TlCdF3 (Pm-3m) was studied in PBEsol (remark: doubtful: two programs disagree under PBEsol), where its conventional cell volume equals 85.67 Å³ and its number of formula units Z equals 1. LaSb2O4Cl (P4/mmm) was studied in r2SCAN, where its conventional cell volume equals 133.9 Å³, its number of formula units Z equals 1 and its volume per atom equals 16.74 Å³. Cu2FeSn (Amm2) was studied in SevenNet-0 (machine-learned potential), where its cell volume V equals 226.6 Å³, its number of formula units Z equals 4 and its volume per atom equals 14.16 Å³. TiZr2Si2 (No. 127) was studied in PBEsol, where its unit-cell volume (Z = 2) equals 172.5 Å³. Within r2SCAN+rVV10, Na4P2S7 (Fmm2) is found to have a unit cell volume of 1154 Å³ and a number of formula units Z of 4. Within PBEsol, Sc2AlGaO6 (No. 146) is found to have a unit-cell volume (hexagonal axes) of 305.5 Å³ and a number of atoms in the cell of 30. monoclinic CuF2 (No. 14) was studied in r2SCAN, where its volume of the unit cell equals 68.88 Å³ and its number of formula units Z equals 2. Y2Sc3Ga2N7 (No. 44) was studied in PBE, where its unit cell volume equals 337.8 Å³ and its number of formula units Z equals 2.